Simulation summary

Pd6CuAg2 (space group No. 12) by r²SCAN => reflectance (450 nm) 57 %, reflectance (550 nm) 62 %, reflectance (633 nm) 65 %, reflectance (650 nm) 66 %
SrAg4Zn2 (space group No. 139) by r²SCAN => reflectance (450 nm) 70 %, reflectance (550 nm) 74 %, reflectance (633 nm) 75 %, reflectance (650 nm) 76 %
Na2Ba3Pd (space group No. 65) by r²SCAN => reflectance (450 nm) 39 %, reflectance (550 nm) 62 %, reflectance (633 nm) 65 %, reflectance (650 nm) 66 %
CaNi4Cu (space group No. 216) by r²SCAN => reflectance (450 nm) 60 %, reflectance (550 nm) 60 %, reflectance (633 nm) 60 %, reflectance (650 nm) 60 %